Calculated properties

Calculations on Mg_Pb in hexagonal Zr₅Pb₃ [P6₃/mcm, No. 193] (1/12 substitution) with DFT-r2SCAN yield a substitution energy of 1.34 eV.
Calculations on Mo_Ti (14-fold site) in orthorhombic Ti₃SiC [Cmcm, No. 63] (1/18 substitution) with DFT-HSE06 yield a substitution energy of 0.58 eV.